Ni1 V5 (P2/m)
functional: MACE-MPA-0 (machine-learned potential)
volume of the unit cell: 77.75 Å³
number of atoms in the cell: 6
volume per atom: 12.96 Å³